DFT results

According to DFT-r2SCAN, Na2NpO4 (Cmmm) has a maximum magnetic moment on an individual atom of 0.92 μ_B, a Js of 0.00 T and an E(lowest non-FM order) − E(FM) of -7 meV per magnetic atom. At the DFT-PBEsol level, Li3As (P6_3/mmc) shows a hole effective mass mh* harmonically averaged over directions of 0.488 m₀, a G_VRH of 31.38 GPa, a polycrystalline Young's modulus (Hill) of 73.06 GPa, a second-order elastic constant C11 of 91.27 GPa and a second-order elastic constant C12 of 19.45 GPa. At the DFT-PBEsol level, Ta3MoC2 (P3m1) shows a softest optical mode frequency at q = 0 (negative if unstable) of 74.93 cm^-1, a phonon-induced electrical resistivity parallel to the basal plane at room temperature of 18.02 μΩ cm, a 300 K lattice-scattering resistivity along c of 15.17 μΩ cm, an electron-phonon interaction constant lambda of 0.275 and an electron mean free path at room temperature of 10.99 nm. According to DFT-r2SCAN, Na4SiO4 (P-1) has a magnetic moment per atom of 0.0 Bohr magnetons per atom. At the DFT-r2SCAN level, Ta6Zn7 (R-3m) shows a crystal density of 12.92 g/cc, a decomposition energy (negative if stable) of -25 meV/atom, a cohesion energy of 4.62 eV atom⁻¹ and a total DOS at the Fermi energy of 0.326 per eV per atom. According to DFT-HSE06, Ba4GeTe2 (Cmcm) has a calculated minimum direct energy gap of 0.61 eV. At the r2SCAN+rVV10 level, BaSrTiSnO6 (F-43m) shows a magnetic moment per atom of 0.0 Bohr magnetons per atom. According to DFT-r2SCAN, VMo4SiB2 (I4/mcm) has a magnetic moment per atom of 0.0 Bohr magnetons per atom. According to DFT-r2SCAN, orthorhombic ZnSiN2 (Pna2_1) has a volume of 10 Å³ per atom. According to PET-OMAD-S (machine-learned potential), Rb2PdC2 (P-3m1) has a second-order elastic constant C44 of 4.85 GPa and an isotropic Poisson ratio (VRH) of 0.317. According to PBE0, pyrochlore Lu2V2O7 (Fd-3m) has a calculated minimum direct energy gap of 3.19 eV and a crystal density of 7.74 g/cc. According to DFT-r2SCAN, KPtBi (Pnma) (nonmagnetic calculation) has a crystal density of 9.30 g/cc, a cohesion energy of 3.31 eV atom⁻¹ and a total DOS at the Fermi energy of 0.33 per eV per atom.